DFT results

Q: What does DFT (PBE) give for Ti2MoB6 [P6/mmm]?
A: The magnetic moment is 0.00 μB per formula unit.

Task: estimate the hybrid DFT (HSE06) result for SrMgBiF [P4/nmm].
Answer: total magnetic moment 0.00 μB per formula unit